Calculated properties

Task: estimate the r2SCAN+U result for NiHfBr6 (R3, #146).
Answer: volume of the unit cell (hexagonal axes) 727.9 Å³, number of formula units Z 3 and volume per atom 30.33 Å³

Q: What does r2SCAN meta-GGA give for YMgAu4Al2 (R-3m, #166)?
A: The cell volume V (hexagonal axes) is 443.3 Å³ and the number of atoms in the cell is 24.

Task: estimate the MACE-MPA-0 (machine-learned potential) result for L21 MnFe2Al.
Answer: unit cell volume 186.1 Å³ and number of atoms in the cell 16

Task: estimate the rev-vdW-DF2 result for VSn2S6 (P-3m1, #164).
Answer: volume of the unit cell 190.2 Å³ and number of formula units Z 1

Task: estimate the r2SCAN meta-GGA result for Mg2ZnS2Se (Cmc21, #36).
Answer: cell volume 546.0 Å³ and number of formula units Z 4

Q: What does SevenNet-l3i5 (machine-learned potential) give for Sc4CoNi3Ga8 (Cm, #8)?
A: The unit cell volume is 501.7 Å³ and the number of atoms in the cell is 32.

Q: What does rev-vdW-DF2 give for InSiS3 (P-31m, #162)?
A: The volume of the unit cell (10 atoms) is 219.5 Å³.

Q: What does DFT (PBE) give for CuPt-ordered Ga2PAs (R3m)?
A: The unit cell volume (hexagonal axes) is 266.9 Å³ and the number of formula units Z is 3.

Task: estimate the PET-OMat-S (machine-learned potential) result for Fe (Fm-3m).
Answer: cell volume 41.31 Å³ and number of atoms in the cell 4

Q: What does r2SCAN meta-GGA give for lithium tetrachloroaluminate (I-4, #82)?
A: The unit cell volume is 322.8 Å³, the number of formula units Z is 2 and the volume per atom is 26.90 Å³.

Q: What does HSE06 hybrid DFT give for CsRbMnF5 (Pmmm, #47)?
A: The unit-cell volume (8 atoms) is 167.3 Å³.

Task: estimate the HSE06 hybrid DFT result for sodium bismuth sulfide (Cm, #8).
Answer: unit-cell volume (32 atoms) 786.9 Å³ and volume per atom 24.59 Å³